Crystal & Symmetry & Functional & Result \\
\hline
orthorhombic Ge$_{7}$C$_{3}$ & #44 & PBEsol & volume of the conventional unit cell (Z = 2) 315.1 Å³ \\
Rh2SnTe & P21/c & r²SCAN+rVV10 & unit cell volume 297.9 Å³; number of formula units Z 4 \\
monoclinic Ga$_{3}$AlN$_{3}$As & #6 & r²SCAN & cell volume (8 atoms) 108.4 Å³ \\
cubic CuFeO$_{2}$ & #199 & HSE06 & cell volume V 805.0 Å³; number of formula units Z 12 \\
Sr2Ag3InSn4 & P-4m2 & r²SCAN & volume of the unit cell 261.5 Å³; number of formula units Z 1; volume per atom 26.15 Å³ \\
In3GaP2As2 & P-4m2 & PET-MAD-S 1.6 (machine-learned potential) & volume of the unit cell 205.2 Å³; number of formula units Z 1 \\
NaMgAs & P-6m2 & LDA & unit cell volume 73.18 Å³; number of formula units Z 1 \\
tetragonal Rb$_{5}$AuO$_{2}$Te & #123 & HSE06 & unit-cell volume 308.4 Å³; number of atoms in the cell 9; volume per atom 34.27 Å³ \\
Y4ScAlN6 & C2/m & AM05 & unit-cell volume (24 atoms) 312.2 Å³ \\
InN & - & PBEsol & conventional cell volume 61.90 Å³; number of atoms in the cell 4; volume per atom 15.48 Å³ \\
orthorhombic InI & #63 & revTPSS & unit cell volume (8 atoms) 285.3 Å³; volume per atom 35.66 Å³ \\
Ti2Ta3Nb2 & C2/m & r²SCAN & conventional cell volume 248.8 Å³; number of atoms in the cell 14 \\